Calculations on 3C-SiC (#216) with MS2 yield a unit cell volume (Z = 4) of 82.43 Å³.
With DFT (PBEsol), we obtain for Ti$_{2}$Si (#129) a volume of the unit cell (Z = 2) of 91.66 Å³ and a volume per atom of 15.28 Å³.
With r²SCAN+D3(BJ), we obtain for Se (#63) a unit cell volume (8 atoms) of 234.1 Å³.
With DFT (PBEsol), we obtain for TaPtAl2 (I4/mmm) a unit cell volume (8 atoms) of 124.3 Å³.